Calculated properties

Q: What does r2SCAN meta-GGA give for NbRh intermetallic in P4/mmm?
A: The volume of the conventional unit cell is 31.28 Å³, the number of atoms in the cell is 2 and the volume per atom is 15.64 Å³.

Q: What does r2SCAN+rVV10 give for Ti<sub>2</sub>SeS<sub>2</sub> in I4/mmm?
A: The volume of the conventional unit cell is 186.2 Å³ and the number of formula units Z is 2.

Q: What does r2SCAN+rVV10 give for orthorhombic Sb2Se3 in Pnma?
A: The cell volume V (20 atoms) is 556.0 Å³ and the volume per atom is 27.80 Å³.

Task: estimate the r2SCAN+rVV10 result for TaIr intermetallic in Cmcm.
Answer: volume of the unit cell 130.0 Å³ and number of formula units Z 4